First-principles data

| formula | symmetry | method | unit-cell volume [Å³] | number of atoms in the cell | volume per atom [Å³] |
|---|---|---|---|---|---|
| Li2Cu3F6 | C2/m | SevenNet-0 (machine-learned potential) | 267.3 | 22 | 12.15 |